Computed values

Crystal & Symmetry & System & Theory & Remark & Result \\
\hline
Sc8O7N & R-3m & - & DFT (r2SCAN) & - & density 4.57 g/cm³; energy above competing phases 74 meV/atom; cohesive energy 6.59 eV/atom; states at Fermi level 0.38 per eV per atom \\
Rb2PbCdCl6 & Fm-3m & - & r²SCAN+rVV10 & - & electrons per atom (filled shells, Rb 4p) 6.0; band centre from the valence band top (filled shells, Rb 4p) -10.12 eV; electrons per atom (filled shells, Pb 6s) 2.0; band centre from the valence band top (filled shells, Pb 6s) -6.07 eV; electrons per atom (filled shells, Pb 6p) 1.3; electrons per atom (filled shells, Cd 4d) 10 \\
corundum-type Mg$_{4}$Ta$_{2}$O$_{9}$ & P-3c1 & - & r²SCAN shifted to the HSE06 gap & - & refractive index at long wavelengths 1.89; electronic permittivity 3.59; refractive index at 589 nm 1.92; birefringence at long wavelengths 0.057; birefringence at 589 nm 0.061; Abbe number 45 \\
K2PtC2 & P-3m1 & - & DFT (r2SCAN) & - & electron mass (in the ab plane) 0.77 m_e; electron mass (along c) 0.13 m_e \\
proustite (Ag$_{3}$AsS$_{3}$) & - & - & r²SCAN + spin-orbit coupling & - & undoped Seebeck coefficient (a, 900 K) 109 μV/K; undoped Seebeck coefficient (c, 900 K) -317 μV/K \\
In$_{3}$Al$_{2}$GaSb$_{6}$ & P31m & - & DFT-PBEsol & - & formation energy -0.07 eV per atom \\
Na$_{5}$Dy$_{4}$Si$_{4}$O$_{16}$F & I-4 & - & DFT (r2SCAN) & - & electronic permittivity 2.97; ionic permittivity 8.38; refractive index 1.72; birefringence 0.014; reflectance below the gap 0.070; electronic polarisability 34.0 Å³ per formula unit \\
Mn$_{4}$AuZnN$_{2}$ & Amm2 & - & DFT (r2SCAN) & - & field gradient Vzz (Zn) -5.56 ×10²¹ V/m²; field gradient's asymmetry (Zn) 0.07; quadrupole coupling size (Zn) 16.4 MHz; highest NQR line (Zn) 4.92 MHz; field gradient Vzz (N) 1.22 ×10²¹ V/m² \\
Ba$_{2}$TaOS$_{3}$ & Immm & - & DFT (r2SCAN) & - & states at Fermi level with spin-orbit coupling 0.19 per eV per atom \\
amorphous Hf52Al48 oxide & - & - & r²SCAN with HSE06's shift & a learned potential made the glass & calculated Tauc gap 5.873 eV; refractive index at 633 nm 1.926 \\
LaCo$_{5}$P$_{3}$ & Cmcm & - & DFT (r2SCAN) & metallic, and in good metals electrons carry most of the heat & bulk over shear modulus 1.86; longitudinal sound speed 6.37 km/s; transverse sound speed 3.57 km/s; mean sound speed 3.97 km/s; Debye temperature 502 K; minimum lattice thermal conductivity 1.4 W/(m K) \\
BaNbSbO$_{6}$ & P-31c & europium incorporated on the barium sublattice & r²SCAN with HSE06 band edges & - & emission width at 300 K (hole capture at charge 0) 0.42 eV \\